Formula  Space group  Method  Result
La2Ni2GaGe3  #38  DFT-LDA  volume of the conventional unit cell 293.0 Å³; number of atoms in the cell 16
Ga2AlSbTe6  P1  r²SCAN+rVV10  cell volume V (Z = 4) 1300 Å³; volume per atom 32.49 Å³
MoO2F  #123  r2SCAN meta-GGA  volume of the unit cell (4 atoms) 57.44 Å³
CaB2O2S2  R-3  r2SCAN meta-GGA  cell volume V (hexagonal axes) 1099 Å³; number of atoms in the cell 63
Cs3In3P2  R-3m  PET-MAD-S 1.6 (machine-learned potential)  unit cell volume (hexagonal axes) 807.0 Å³; number of formula units Z 3
GaSn2Bi  I-42d  r2SCAN meta-GGA  unit cell volume 541.3 Å³; number of formula units Z 4
LaMn2Os2B4  #77  DFT (PBE)  unit cell volume (Z = 2) 218.0 Å³
L21 MnIr2Si  -  TPSS  unit cell volume 215.2 Å³; number of formula units Z 4